Computed values

DFT (r2SCAN) run on PdIn(001) surface (P213, No. 198), d_slab = 5.2 Å (remark: doubtful) finished: density of states within about 0.2 eV of the Fermi level = 0.514 states/eV per atom
hybrid DFT (HSE06) run on NaTl3Br4 (Cmmm), Te substituting for Br (next to 2 Na and 4 Tl), 6.25% Te finished: computed widest gap near the Fermi level = 2.016 eV, computed gap between filled and empty levels = 0.000 eV
PBEsol+DMFT run on ScZrCo2 (Cmmm, No. 65) finished: largest lasting moment of a d shell in the paramagnet = 0.404 μB, largest instantaneous moment of a d shell = 1.479 μB, mass enhancement of the quasiparticles = 1.696
PET-OMAD-S (machine-learned potential) run on ScRhPtSn (I-4m2, No. 119) finished: formation energy = -0.90 eV/atom